Computed values

crystal; space group; method; result
ZrMo2N3; P4/nmm; r2SCAN+SOC; "volume of the unit cell 128.1 Å³; number of atoms in the cell 12"
FeSe; P63/mmc; MACE-MPA-0 (machine-learned potential); volume of the unit cell (Z = 2) 64.12 Å³
In2Al2P3As; Cmm2; GGA-PBE; "volume of the unit cell 385.9 Å³; number of atoms in the cell 16; volume per atom 24.12 Å³"
LiMn11O17; R3m; PBE+U; volume of the unit cell (hexagonal axes, 87 atoms) 1175 Å³
NiTeSe; P21/c; r²SCAN; "volume of the unit cell 252.7 Å³; number of formula units Z 4"
ordered SrZr0.5Ti0.5O3; I4/m; PET-OMAD-S (machine-learned potential); volume of the unit cell (20 atoms) 254.0 Å³
MnS; P63/mmc; DFT-LDA; "volume of the unit cell 53.00 Å³; number of formula units Z 2"
Cu3AsSeS3; Ama2; GGA-PBEsol; volume of the unit cell (32 atoms) 599.2 Å³
Lu8Nb8O31; P1; r²SCAN; volume of the unit cell (47 atoms) 566.8 Å³
monoclinic ZrO2; P21/c; MACE-MPA-0 (machine-learned potential); volume of the unit cell (12 atoms) 147.7 Å³
Mo2VSnS8; Imm2; r2SCAN+D3(BJ); volume of the unit cell (Z = 2) 454.4 Å³
AgHg2InSe3S; Cm; r²SCAN; "volume of the unit cell 446.1 Å³; number of atoms in the cell 16"